Calculated properties

HSE06 gives the H vacancy in C₁₀H₁₂La₂O₁₆ [P2₁/c] (4e Wyckoff site, (x, y, z) = (0.3, 0.72, 0.01)) a transition level above valence band (+1/0) of 1.58 eV, a transition level below conduction band (+1/0) of 3.96 eV, a transition level above valence band (0/-1) of 3.72 eV and a transition level below conduction band (0/-1) of 1.81 eV.